{"compound": "corundum (Al2O3)", "system": "Ca–Zr defect pair (CaAl–ZrAl)", "method": "r²SCAN", "ε(+2/+1) − Ev [eV]": -0.30, "ε(+1/0) − Ev [eV]": 0.09, "ε(0/-1) − Ev [eV]": 5.81, "ε(-1/-2) − Ev [eV]": 6.99}
{"compound": "AgInS2", "space_group": "R-3m, rhombohedral", "system": "vacant S site (VS)", "method": "DD-RSH-CAM", "remark": "further charges may be stable", "ε(+2/+1) − Ev [eV]": 1.12, "Ec − ε(+2/+1) [eV]": 0.04, "ε(+1/0) − Ev [eV]": 1.15, "Ec − ε(+1/0) [eV]": 0.01}